When cubic B1 Co3 Sc1 in Pm-3m is calculated with r²SCAN, the Co–B nearest-neighbor distance is 1.92 Å and the Sc–Co nearest-neighbor distance is 2.72 Å.
When CuInHfS3 in P21/m is calculated with HSE06, the calculated electronic band gap is 1.3 eV.
When tetragonal Pd3 Zn1 in I4/mmm is calculated with r²SCAN, the ρλ figure of merit along the worst transport axis is 18.8 ×10⁻¹⁶ Ω m² and the spin polarization of the current is 4 %.
When hexagonal Al1 C2 In1 Zr4 in P-6m2 is calculated with HSEsol, the V/N is 17 Å³ per atom.
We ran r²SCAN on rhombohedral Mn20 Si7 Ti1 in R-3 and found that its modulus of rigidity is 102 GPa and its Young modulus is 260 GPa.
When F-43m GaP(110) on Fd-3m Si(110), fit 2 is calculated with r2SCAN+rVV10, the interfacial work of separation is 2.05 J/m2, the shortest interatomic distance across the interface is 2.29 Å and the potential step due to the interface dipole is -0.193 eV.
When F on O's site in amorphous Si4O5N2 is calculated with HSE06 (remark: this method failed its lab check in oxides; a learned potential made the glass; HSE06 spreads holes too much in silica; the carrier often lies away from the defect), the SD of the (+1/0) level above E_V over sites is 0.50 eV and the SD of the (+1/-1) level above E_V over sites is 0.45 eV.
We ran r2SCAN+rVV10 on monoclinic Nb1 S4 Ti1 in C2/m and found that its mean Ti Bader volume is 8.8 Å3, its mean Nb Bader volume is 12.0 Å3 and its mean S Bader volume is 23.8 Å3.
We ran HSE06 on NaAgS2O3·H2O in Pc and found that its calculated direct band gap is 3.29 eV and its calculated band-gap energy (incl. SOC) is 3.26 eV.
When monoclinic K3 S3 Sc1 in C2/m is calculated with r2SCAN+rVV10, the m*_DOS (electrons) is 3.5 m_0, the electron effective density of states (Nc) at 300 K is 1.6e+20 cm^-3, the E_CB2 − E_CB1 is 0.73 eV, the hole eff. mass is 6.9 m_0, the m*_DOS,h is 8.1 m_0 and the effective density of states in the valence band at 300 K is 5.7e+20 cm^-3.
When mobile electrons in rhombohedral Cd4 Hg1 Te5 in R3m is calculated with r2SCAN + SOC (remark: The undoped crystal's own electrons and holes change the coefficient by 10 μV/K or more up to 10¹⁸ per cm³ at 900 K, and the second set's often at heavier doping and lower temperature too. Those values hang on the gap, and on giving electrons and holes the same relaxation time. r2SCAN usually makes a gap too narrow. HSE06 gives these bands a gap of 0.75 eV), the thermoelectric power (TEP) at 900 K with doping of 1e+18 per cubic centimetre is -224 μV/K and the thermoelectric power (TEP) at 900 K with doping of 1e+19 per cubic centimetre is -140 μV/K.
We ran r²SCAN on the (100) surface of MgP2 in P43212 (ending in 2 P over Mg, from the bulk band edges) and found that its surface electron affinity (EA) is 3.8 eV.